compound, space group, system, theory, remark, result
Ca₄CuAuN₂, No. 38, -, HSE06 hybrid DFT, -, computed E_g (with SOC) 0.00 eV
CoNi₂Al₃, No. 123, -, r2SCAN meta-GGA, -, magnetic moment 0.15 μ_B/atom
YMgPdAu, No. 216, -, r2SCAN meta-GGA, -, orbital-resolved DOS at E_F for Y 4d (eV⁻¹ per Y atom) 1.03; orbital-resolved DOS at E_F for Pd 4d (eV⁻¹ per Pd atom) 0.17; orbital-resolved DOS at E_F for Au 5d (eV⁻¹ per Au atom) 0.071
SrSiTeO₆, No. 163, -, r2SCAN meta-GGA, -, computed direct band gap 4.42 eV; computed E_g (with SOC) 4.30 eV
Na2Se3, Pnma, "S on Se's site, site 4c at 0.25 0.25 0.84, in the growth that favours it most", r2SCAN with HSE06 band edges, further charges may be stable, ΔH_f (E_F = E_VBM + E_g/2) 0.07 eV
La₂AuAs, No. 63, -, r2SCAN+rVV10, -, orbital-resolved DOS at E_F for La 5d (eV⁻¹ per La atom) 0.74; orbital-resolved DOS at E_F for La 4f (eV⁻¹ per La atom) 0.074; orbital-resolved DOS at E_F for Au 5d (eV⁻¹ per Au atom) 0.041; orbital-resolved DOS at E_F for As 4s (eV⁻¹ per As atom) 0.008; orbital-resolved DOS at E_F for As 4p (eV⁻¹ per As atom) 0.10
CaYIrGe₂, No. 12, -, r2SCAN meta-GGA, -, interband ε_2 at 0.5 eV 36; interband ε_2 at 0.75 eV 25; interband ε_2 at 1 eV 17; interband ε_2 at 1.25 eV 12; interband ε_2 at 1.5 eV 13; interband ε_2 at 2 eV 14
SrCaZnF₆, No. 163, -, r2SCAN meta-GGA, -, Ca quadrupolar coupling constant C_Q (absolute value) 2.40 MHz; highest Ca NQR frequency 0.513 MHz; V_zz at the Zn nucleus 0.62 ×10²¹ V/m²; Zn-site field-gradient asymmetry parameter 0.00; Zn quadrupolar coupling constant C_Q (absolute value) 1.81 MHz; highest Zn NQR frequency 0.544 MHz
film of AgMg(110) on LaGaO₃(120), -, -, r2SCAN+rVV10 with HSE06 band edges, -, n-SBH 2.00 eV
ordered Zr₀.₅Ti₀.₅S₂, No. 10, +3% biaxial strain in the (100) plane, r2SCAN+D3(BJ), -, strain energy 18.87 meV atom⁻¹; average in-plane stress (tensile positive) 4.741 GPa
BaPr₂CuO₅, No. 127, -, r2SCAN meta-GGA, -, K_0 131 GPa
α-potassium nitrate, -, -, r2SCAN meta-GGA, -, elastic stiffness C44 10.6 GPa; elastic stiffness C55 8.8 GPa; elastic stiffness C66 7.1 GPa
Ba3Y(BO3)3, R-3, "(10-11) surface, ending in half a plane of YO2 over 2 O, from the bulk band edges", r2SCAN meta-GGA, -, surface ionization potential 6.07 eV
wurtzite BeS, P63mc, holes, HSE06+SOC, -, maximum power factor divided by relaxation time at 300 K 7.7 ×10¹⁰ W/(m K² s); maximum power factor divided by relaxation time at 600 K 27 ×10¹⁰ W/(m K² s); maximum power factor divided by relaxation time at 900 K 53 ×10¹⁰ W/(m K² s)
K3NaVCl6, R-3c, -, r2SCAN+U+rVV10, -, K 3p orbital occupancy per atom 6.0; normalized first moment of the occupied K 3p projected density of states about the VBM -13.29 eV; V 3d orbital occupancy per atom 3.6; normalized first moment of the occupied V 3d projected density of states about the VBM -0.85 eV; Cl 3p orbital occupancy per atom 5.7; normalized first moment of the occupied Cl 3p projected density of states about the VBM -3.30 eV
Ti₃SnO₈, No. 3, free holes, HSE06+SOC, -, "Seebeck coefficient (1e+18 cm⁻³ doping, 900 K) 858 uV/K; Seebeck coefficient (1e+19 cm⁻³ doping, 900 K) 660 uV/K; Seebeck coefficient (1e+20 cm⁻³ doping, 900 K) 462 uV/K; Seebeck coefficient (1e+21 cm⁻³ doping, 900 K) 268 uV/K"
SrZn₂Sb₂, No. 164, point defect Zn_Sb, r2SCAN+rVV10 with HSE06 band edges, -, "0–0 transition energy for hole capture starting from charge state -1 0.20 eV; Franck–Condon shift for hole capture at charge -1 0.16 eV; ⟨ħω⟩ (h⁺ capture, initial q = -1) 11 meV; Huang–Rhys factor S (lower bound, hole capture, q = -1) 15.1; classical activation barrier to radiationless hole capture at a centre of charge -1 0.00 eV"
Tb3FeB7, Cmcm, -, r2SCAN meta-GGA, -, elastic stiffness C44 153 GPa; elastic stiffness C55 160 GPa; elastic stiffness C66 156 GPa
Fe₂Al₅, No. 194, -, r2SCAN meta-GGA, -, volume scaling exponent of the magnetic moment 1.92; K 118 GPa
PaHSe₂, No. 160, -, r2SCAN+rVV10, -, energy separation between the two highest valence bands 0.46 eV
Ta₂VPd₈, No. 12, -, r2SCAN meta-GGA, -, maximum spin moment within an atomic sphere 1.98 μB
Pt₂CuLi, No. 225, -, DFT (PBEsol), -, elastic stiffness coefficient c44 103.6 GPa; direction-averaged Drude plasma frequency 5.937 eV; direction-averaged ρλ 7.965 10⁻¹⁶ Ω m²; Voigt-Reuss-Hill Poisson ratio ν_VRH 0.386
Ba₄SrPa₃O₁₂, No. 229, -, r2SCAN meta-GGA, -, bare intraband plasma frequency ħω_p 0.60 eV; lowest plasmon energy ħω_pl 0.27 eV; interband transition threshold 5.20 eV; transparency window width above the plasmon energy 4.93 eV; total solar absorptance of an opaque surface 88 %; T_vis of a 10 nm film 94 %
C₁₀H₁₂F₆FeN₄O₆S₂, No. 2, -, r2SCAN+rVV10, -, V_zz at the Fe nucleus 20.1 ×10²¹ V/m²; Fe-site field-gradient asymmetry parameter 0.05; V_zz at the S nucleus -2.68 ×10²¹ V/m²; S-site field-gradient asymmetry parameter 0.54; S quadrupolar coupling constant C_Q (absolute value) 4.50 MHz; highest S NQR frequency 2.36 MHz
Ca₂AuBi, No. 225, -, B3LYP, doubtful: the gap is so narrow that the bands may be crossed or inverted, computed min. direct gap 0.139 eV
diamond-cubic silicon, -, "Al–vacancy pair moving on the Si sublattice, -1 charge state", CCSD(T) embedded in RPA+, "In r2SCAN, at the lowest form, the triplet lies only +0.06 eV from the closed shell before it relaxes, and it has a path only in the smaller cell; HSE06's own value at that k-point differs by 0.32 eV from that with the cell's usual sampling, so the defect's levels disperse or its state differs; The program warned of gap_may_close; The program warned of embedding_orbital_count_uncertain and gap_may_close; this method missed its lab check", energy barrier for migration in three dimensions 1.63 eV
K₂MoO₃(C₂O₄)·H₂O, No. 14, -, r2SCAN+U+rVV10, -, mean Bader charge on potassium atoms 0.89 e; mean Bader charge on molybdenum atoms 2.84 e; mean Bader charge on hydrogen atoms 0.61 e; mean Bader charge on carbon atoms 1.74 e; mean Bader charge on oxygen atoms -1.16 e
Ta₄NiPt, No. 124, -, r2SCAN meta-GGA, -, volume-specific absorption cross-section σ_abs/V of a small sphere in H₂O (400–700 nm) 12 μm²/μm³; volume-specific absorption cross-section σ_abs/V of a small sphere in H₂O (700–1350 nm) 4.0 μm²/μm³
CoPt₂, No. 8, -, r2SCAN meta-GGA, -, DOS at the Fermi level 0.74 per eV per atom
K₂Al₂Sb₂O₇, No. 164, -, r2SCAN meta-GGA, -, avg. on-site spring constant k of K 34 N/m; avg. on-site spring constant k of Al 461 N/m; avg. on-site spring constant k of Sb 398 N/m; avg. on-site spring constant k of O 254 N/m
Zr2WSi2, P4/mbm, -, DFT (PBEsol), -, minimum optical phonon frequency ω_min at the Γ point (imaginary modes negative) 97.70 cm-1; e-ph resistivity at 300 K (I ∥ ab) 34.97 micro-ohm cm; phonon-limited resistivity along the c axis at 300 K 37.19 micro-ohm cm; electron-phonon coupling strength λ 0.209; electron MFP at 300 K 9.845 nm
Sc₂Ti₂O₇, No. 227, -, r2SCAN meta-GGA, -, theoretical density 4.21 g/cm3; energy relative to competing phases 88 meV atom⁻¹; cohesive energy 6.86 eV atom⁻¹